DFT results

When CdZnHg2STe3 in Amm2 is calculated with PBEsol, the volume of the unit cell is 485.5 Å³, the number of formula units Z is 2 and the volume per atom is 30.35 Å³.
When RbGeVBr6 in P312 is calculated with r²SCAN+U+rVV10, the volume of the unit cell is 307.1 Å³ and the number of atoms in the cell is 9.
When Cs3AgI4 in P-421c is calculated with r²SCAN+rVV10, the volume of the unit cell is 719.0 Å³ and the number of atoms in the cell is 16.
We ran PET-OMat-S (machine-learned potential) on Ni2Cu in P-3m1 and found that its volume of the unit cell (Z = 1) is 33.15 Å³.
We ran r2SCAN on Ag8SbAsP in C2 and found that its volume of the unit cell (Z = 2) is 424.8 Å³.
We ran r2SCAN on CuAs in P-3m1 and found that its volume of the unit cell (4 atoms) is 70.47 Å³ and its volume per atom is 17.62 Å³.
We ran PET-OMat-S (machine-learned potential) on GaAl2As3 in I-4m2 and found that its volume of the unit cell is 283.6 Å³ and its number of atoms in the cell is 12.
We ran PBEsol on K2Au2Zr2PN3 in Fmm2 and found that its volume of the unit cell is 952.1 Å³, its number of formula units Z is 4 and its volume per atom is 23.80 Å³.